First-principles data

Formula & Space group & Method & Remark & Result \\
\hline
Co$_{12}$P$_{7}$Ti$_{2}$ & P$\bar{6}$, No. 174 & DFT-r2SCAN & - & magnetic moment per formula unit 7.44 μB \\
β-O$_{5}$PV & - & r2SCAN+U & - & total spin moment per formula unit 0.00 μB \\
FH$_{2}$InO$_{2}$ & Cc, No. 9 & r2SCAN+rVV10 & - & total magnetic moment 0.00 μB/formula unit \\
BaCaCd$_{2}$P$_{4}$Sn$_{2}$ & R3m, No. 160 & DFT-r2SCAN & - & net magnetic moment per formula unit 0.00 μB \\
Co$_{2}$Cr$_{3}$O$_{8}$ & P6$_{3}$mc, No. 186 & PBE+U & another spin order may be lower & total spin moment 4.00 μB per formula unit \\
Ca$_{2}$FeO$_{6}$Pb & I4/m, No. 87 & vdW-DF-cx & not the ground state & magnetic moment per formula unit 2.48 μB \\
InPd$_{2}$Y & Fm$\bar{3}$m, No. 225 & r2SCAN+rVV10 & - & total magnetic moment 0.00 μB per formula unit \\
AlNiS$_{2}$ & I2$_{1}$2$_{1}$2$_{1}$, No. 24 & DFT-r2SCAN & - & total magnetic moment per formula unit 1.0 μB \\
Ba4GaGe3 & Pmm2 & DFT-r2SCAN & the magnetic order is undecided & total spin moment 0.58 μB/formula unit \\
CeBa2F8 & I4/mmm, #139 & DFT-r2SCAN & - & net magnetic moment 0.00 μB per formula unit \\
AgNiFeF6 & P42nm & r2SCAN+U & - & magnetic moment 3.00 μB/formula unit \\
Al$_{2}$CaLi$_{2}$MgN$_{4}$ & P$\bar{1}$, No. 2 & DFT-r2SCAN & - & magnetic moment 0.00 μB per formula unit \\